Within r2SCAN+rVV10, CsLiCdBr4 (P2_1/m) is found to have an electron mass parallel to the b-axis of 0.41 m0, an electron effective mass along [101] of 0.46 m0 and a me* (19° from [10−1]) of 0.55 m0.
The Mg_Sn defect in Mg2SnSiP4 (I-4) (growth conditions giving the lowest defect formation energy) was studied in r2SCAN with HSE06 band edges (remark: further charges may be stable), where its ΔEf(q = -1) with the Fermi energy at the VBM equals 3.11 eV and its ΔEf(q = -2) with the Fermi energy at the VBM equals 4.03 eV.